Calculated properties

Compound & Functional & Volume of the conventional unit cell (Z = 1) [Å³] \\
\hline
AlB2-type manganese diboride & GGA-PBE & 22.95 \\